Task: estimate the DFT (r2SCAN) result for orthorhombic InCa<sub>3</sub>P<sub>3</sub> in Pnma (at 600 kelvin).
Answer: lattice thermal conductivity κ<sub>L</sub> in the a direction 0.94 W m-1 K-1, b-direction phonon thermal conductivity k<sub>ph</sub> 1.7 W m-1 K-1 and lattice part of the thermal conductivity along c 1.0 W m-1 K-1

Task: estimate the r²SCAN+rVV10 result for Pnma LaBO3(101) on Cmc21 Si2N2O(110).
Answer: W<sub>sep</sub> 2.18 J/m², shortest nearest-neighbor distance across the interface 1.70 Å and interface dipole -2.63 eV